Computed values

We ran PET-OMat-S (machine-learned potential) on Sr2Fe3O5 (Cmmm) and found that its unit cell volume is 289.5 Å³ and its number of formula units Z is 2.